1. Bi1 Co4 O8 in C2/m, No. 12: r2SCAN+U absolute difference between majority- and minority-spin VBM energies 0.01 eV, energy of the other spin channel's band edge above the conduction band minimum 0.08 eV
2. Cu1 Mn1 Ni1 Zn1 in F$\bar{4}$3m, No. 216: r²SCAN reflectance at 450 nm 49 %, reflectance at 550 nm 51 %, reflectance at 633 nm 56 %, reflectance at 650 nm 59 %
3. Ni4 S4 V1 in I$\bar{4}$2m, No. 121, in the unit cell of HfNi$_4$S$_4$: r²SCAN calculated bandgap 0.00 eV
4. Sc3 Tl1 in Pm$\bar{3}$m, No. 221: vdW-DF-cx cell volume per atom 22.5 Å^3/atom